DFT results

Q: What does PET-OMat-S (machine-learned potential) give for ordered Hf0.4Zr0.2Ti0.4N in #139?
A: The unit cell volume (20 atoms) is 221.6 Å³.

Q: What does DFT-LDA give for rock-salt ZrN in #225?
A: The unit cell volume (8 atoms) is 93.14 Å³.

Task: estimate the r2SCAN+rVV10 result for Co2K2Te2Cl in #65.
Answer: unit cell volume (Z = 4) 710.4 Å³

Q: What does rev-vdW-DF2 give for tetragonal TiPbO3 in #99?
A: The unit cell volume is 63.64 Å³, the number of formula units Z is 1 and the volume per atom is 12.73 Å³.

Task: estimate the PET-OMAD-S+D3(BJ) (machine-learned potential) result for AlAsS4 in #82 (remark: doubtful: it relaxed to a cell whose proportions differ from the given one's by over 8%).
Answer: unit cell volume 254.0 Å³, number of atoms in the cell 12 and volume per atom 21.16 Å³

Task: estimate the r²SCAN result for CdBa2Te3 in #62.
Answer: unit cell volume (24 atoms) 919.5 Å³

Task: estimate the r²SCAN result for DyBO3 in #15.
Answer: unit cell volume 651.0 Å³ and number of formula units Z 12

Task: estimate the r²SCAN result for Ni3Mn2MgSi3 in #62.
Answer: unit cell volume 460.4 Å³ and number of atoms in the cell 36

Task: estimate the MACE-MPA-0 (machine-learned potential) result for Ba2AgCuAs2 in P-6m2.
Answer: unit cell volume 162.4 Å³ and number of formula units Z 1

Q: What does spline MEAM (force field) give for body-centered cubic Ti?
A: The unit cell volume is 35.02 Å³ and the number of atoms in the cell is 2.

Q: What does r²SCAN give for GaNiLa in #187?
A: The unit cell volume is 64.03 Å³, the number of atoms in the cell is 3 and the volume per atom is 21.34 Å³.

Task: estimate the GGA-PBEsol result for Mg6Sb3As in R-3m.
Answer: unit cell volume (hexagonal axes) 820.0 Å³ and number of formula units Z 3

Task: estimate the AM05 result for LiCsTeBr6 in #149.
Answer: unit cell volume (9 atoms) 360.7 Å³

Q: What does MACE-MPA-0+D3(BJ) (machine-learned potential) give for anatase (TiO2)?
A: The unit cell volume is 139.0 Å³ and the number of atoms in the cell is 12.

Q: What does r²SCAN give for Ge5S2Se3 in #12?
A: The unit cell volume is 422.1 Å³ and the number of formula units Z is 2.

Q: What does r2SCAN+U+rVV10 give for Mo2Rb3Cl9 in #194?
A: The unit cell volume is 763.0 Å³, the number of atoms in the cell is 28 and the volume per atom is 27.25 Å³.

Task: estimate the r2SCAN+rVV10 result for InCsP2S7 in #5.
Answer: unit cell volume (Z = 2) 571.6 Å³ and volume per atom 25.98 Å³

Q: What does WC give for Sn2Al3CuCa3 in #189?
A: The unit cell volume is 200.1 Å³, the number of atoms in the cell is 9 and the volume per atom is 22.23 Å³.

Task: estimate the r²SCAN result for TiCr2Na2Se6 in #12.
Answer: unit cell volume 491.9 Å³ and number of atoms in the cell 22

Q: What does CHGNet 0.3.0 (machine-learned potential) give for Mn2CoAu in P4/mmm (remark: not the ground state)?
A: The unit cell volume is 56.26 Å³ and the number of atoms in the cell is 4.

Q: What does GGA-PBEsol give for Li3Ga2 in R-3m?
A: The unit cell volume (hexagonal axes, 15 atoms) is 219.7 Å³ and the volume per atom is 14.65 Å³.

Task: estimate the r²SCAN result for Sr3LaY3O9 in R3.
Answer: unit cell volume (hexagonal axes) 804.5 Å³ and number of formula units Z 3

Task: estimate the r²SCAN result for MgAl2S4 in P21/m.
Answer: unit cell volume (14 atoms) 294.0 Å³ and volume per atom 21.00 Å³

Q: What does r2SCAN+rVV10 give for ReMo2O8 in #12?
A: The unit cell volume (Z = 2) is 296.6 Å³ and the volume per atom is 13.48 Å³.

Task: estimate the GGA-PBEsol result for Al5Zn2Ba in #71.
Answer: unit cell volume (16 atoms) 313.0 Å³ and volume per atom 19.56 Å³

Task: estimate the GGA-PBE result for hexagonal RuScSi.
Answer: unit cell volume (Z = 3) 139.9 Å³ and volume per atom 15.54 Å³

Q: What does vdW-DF-cx give for SnCdLi2Se4 in #121?
A: The unit cell volume is 419.6 Å³ and the number of atoms in the cell is 16.

Task: estimate the DFT-LDA result for AlNiIrMn in #47.
Answer: unit cell volume (Z = 1) 49.44 Å³

Q: What does r²SCAN give for Ca2AuAs in Fm-3m?
A: The unit cell volume (16 atoms) is 376.8 Å³.

Task: estimate the r2SCAN+rVV10 result for NiSe6I2 in #2.
Answer: unit cell volume 260.3 Å³, number of atoms in the cell 9 and volume per atom 28.92 Å³

Task: estimate the HSE06+D3 result for BiNaS2 in #43.
Answer: unit cell volume (Z = 8) 719.0 Å³

Q: What does PET-OMat-S+D3(BJ) (machine-learned potential) give for elpasolite YLiCs2Cl6 in #225?
A: The unit cell volume (40 atoms) is 1134 Å³.